Calculations on ZrCaAs₂ (space group R3̄m, #166) with r²SCAN yield an atomic volume of 23.1 Å^3/atom.
Calculations on ZnVO₅As (space group Pnma, #62) with r²SCAN yield a mean Zn Bader volume of 11.5 Å³, a mean V Bader volume of 8.0 Å³, a mean As Bader volume of 7.7 Å³ and a mean O Bader volume of 14.9 Å³.
With PBEsol with the coupling to phonons, we obtain for TiSi2-type TiGe₂ a γ of 3.10 mJ/(mol K²).
Calculations on HfSeS (space group P-3m1) with r²SCAN yield a D_calc of 6.42 g/cm^3, an energy relative to the most stable decomposition products of 7 meV atom⁻¹ and a cohesive energy of 5.64 eV/atom.
Calculations on PbSe₂ (space group P3̄m1, #164) with HSE06+D3 yield a computed band gap of 0.00 eV.
With LDA, we obtain for full-Heusler Ru₂VSi (at 7.5 GPa) (remark: not the ground state) a lowest Γ-point phonon frequency excluding acoustic modes (imaginary reported as negative) of 241.8 1/cm.
With r²SCAN, we obtain for Cu₂MgSc (space group P6₃/mmc, #194) a heat of formation of -0.18 eV/atom.
Calculations on OsNiF₆ (space group R3̄, #148) with HSE06 yield a computed smallest direct gap of 2.26 eV.
With r²SCAN, we obtain for Ni₈Si₂P (space group C2/m, #12) a mean Ni Bader volume of 10.8 Å³, a mean Si Bader volume of 10.3 Å³ and a mean P Bader volume of 12.0 Å³.
Calculations on Fe₅CrV₆ (space group Immm, #71) with r²SCAN yield an on-site magnetic moment m_Cr of 1.94 μ_B.
With r²SCAN, we obtain for parakeldyshite (ZrNa₂Si₂O₇) (space group P1̄, #2) an elastic stiffness constant C24 of 1.9 GPa, an elastic stiffness constant C25 of 7.5 GPa, an elastic stiffness constant C26 of 9.6 GPa, an elastic stiffness constant C34 of -13.7 GPa, an elastic stiffness constant C35 of 14.0 GPa and an elastic stiffness constant C36 of 12.8 GPa.
With r²SCAN+rVV10, we obtain for Sn₂InSb (space group R3m, #160) a heat of formation of -0.08 eV/atom.
With r²SCAN, we obtain for AlPtFeHf (space group F4̄3m, #216) a reflectance (λ = 450 nm) of 46 %, a reflectance (λ = 550 nm) of 41 %, a reflectance (λ = 633 nm) of 41 % and a reflectance (λ = 650 nm) of 41 %.
With r²SCAN, we obtain for AgSbSe₂ (space group C2/c, #15) an elastic stiffness constant C11 of 63.2 GPa, an elastic stiffness constant C12 of 26.2 GPa, an elastic stiffness constant C13 of 28.4 GPa, an elastic stiffness constant C22 of 49.7 GPa, an elastic stiffness constant C23 of 14.7 GPa and an elastic stiffness constant C33 of 87.0 GPa.
Calculations on Ba2Au6Sn3 (space group P-62m) with r²SCAN yield a ρλ figure of merit along the worst transport axis of 26.3 ×10⁻¹⁶ Ω m².
Calculations on Cd₂TlK₂F₇ (space group I4/mmm, #139) with r²SCAN yield an energy above hull (E_hull) of 26 meV atom⁻¹, a cohesive energy of 3.55 eV/atom, a D_calc of 5.00 g/cm^3 and a DFT+SOC formation energy of -2.525 eV/atom.